compound & space group & theory & remark & result \\
\hline
half-Heusler LiAlSi & - & r²SCAN & - & volume of the conventional unit cell 207.2 Å³; number of formula units Z 4 \\
MgZnS2 & P3m1, no. 156 & GGA-PBEsol & - & volume of the conventional unit cell 83.46 Å³; number of atoms in the cell 4; volume per atom 20.86 Å³ \\
K3Ce2NpN6 & C2/m, no. 12 & r²SCAN & - & volume of the conventional unit cell (Z = 2) 417.4 Å³ \\
HgZn7Se4S4 & Pm & Stillinger-Weber (force field) & - & volume of the conventional unit cell (16 atoms) 352.9 Å³; volume per atom 22.06 Å³ \\
PbHBrF2 & P21/m, no. 11 & r²SCAN & - & volume of the conventional unit cell (10 atoms) 167.6 Å³ \\
quadruple perovskite NdCu3Ru4O12 & - & r²SCAN+U & - & volume of the conventional unit cell (Z = 2) 418.8 Å³ \\
Pt2Sc2O7 & Imma & r²SCAN & - & volume of the conventional unit cell 480.9 Å³; number of formula units Z 4; volume per atom 10.93 Å³ \\
Mg3WO6 & R3, no. 146 & r²SCAN+U & - & volume of the conventional unit cell (hexagonal axes, Z = 3) 315.3 Å³ \\
Ta3Mn2GaN & Fd-3m, no. 227 & r²SCAN & - & volume of the conventional unit cell (112 atoms) 1529 Å³ \\
PuBi & Fm-3m & DFT-LDA & - & volume of the conventional unit cell 242.1 Å³; number of atoms in the cell 8 \\
BaSr2FeSn2O9 & P-3m1 & r²SCAN & - & volume of the conventional unit cell (Z = 1) 194.6 Å³ \\
dolomite-type BaB2TiO6 & - & GGA-PBEsol & - & volume of the conventional unit cell (hexagonal axes, 30 atoms) 358.9 Å³; volume per atom 11.96 Å³ \\
Mg5S2SeTe2 & Cm, no. 8 & PET-OMAD-S (machine-learned potential) & - & volume of the conventional unit cell 542.6 Å³; number of formula units Z 2; volume per atom 27.13 Å³ \\
Na3AgGaVO4 & R3m, no. 160 & r²SCAN & - & volume of the conventional unit cell (hexagonal axes) 366.9 Å³; number of atoms in the cell 30; volume per atom 12.23 Å³ \\
Na2Pt3O8 & C2/m, no. 12 & r²SCAN & - & volume of the conventional unit cell (26 atoms) 340.9 Å³; volume per atom 13.11 Å³ \\
YAuGe & P63mc, no. 186 & r²SCAN+rVV10 & - & volume of the conventional unit cell 123.8 Å³; number of atoms in the cell 6 \\
Zn4TeSSe2 & Pm & GGA-PBEsol & - & volume of the conventional unit cell 182.6 Å³; number of formula units Z 1 \\
double perovskite Ba2ZnMoO6 & - & r²SCAN & - & volume of the conventional unit cell 533.6 Å³; number of formula units Z 4 \\
InGa2Te2Se & Cm, no. 8 & PET-OMat-S+D3(BJ) (machine-learned potential) & - & volume of the conventional unit cell (Z = 4) 720.3 Å³ \\
titanite (CaTiSiO5) & C2/c, no. 15 & r²SCAN+D4 & - & volume of the conventional unit cell (32 atoms) 365.1 Å³ \\
AgCuIn2 & P4mm, no. 99 & DFT-LDA & - & volume of the conventional unit cell (Z = 1) 74.43 Å³ \\
C18H20Br2N4O6 & P-1 & r²SCAN+rVV10 & - & volume of the conventional unit cell 494.0 Å³; number of formula units Z 1 \\
ZrTiZn10 & C2/m, no. 12 & GGA-PBEsol & - & volume of the conventional unit cell 354.8 Å³; number of formula units Z 2; volume per atom 14.78 Å³ \\
InPS2Se2 & C2, no. 5 & PET-MAD-S 1.6 (machine-learned potential) & - & volume of the conventional unit cell (12 atoms) 323.9 Å³ \\
Sc5Co4Pd & P4/mmm, no. 123 & r²SCAN & doubtful: the cells may be in different spin or electronic states, so their differences needn't come from the stated change & volume of the conventional unit cell 154.6 Å³; number of formula units Z 1 \\
TiCo2Al & P4/mmm & GGA-PBE & - & volume of the conventional unit cell 49.96 Å³; number of formula units Z 1 \\
Cu2ZnTiTe4 & I-42m, no. 121 & r²SCAN+rVV10 & - & volume of the conventional unit cell (Z = 2) 433.3 Å³ \\
Ga2Al7 & Cmmm, no. 65 & r²SCAN & - & volume of the conventional unit cell (Z = 2) 292.7 Å³ \\
SrAg & Pm-3m, no. 221 & GGA-PBEsol & - & volume of the conventional unit cell 56.63 Å³; number of formula units Z 1 \\
Ge3Si & P-6m2, no. 187 & GGA-PBE & - & volume of the conventional unit cell 182.9 Å³; number of formula units Z 2 \\
TiNiGa & P-62m & GGA-PBEsol & - & volume of the conventional unit cell 121.4 Å³; number of formula units Z 3 \\
Au2CdSiTe4 & I-42m, no. 121 & HSE12s & - & volume of the conventional unit cell 490.7 Å³; number of atoms in the cell 16 \\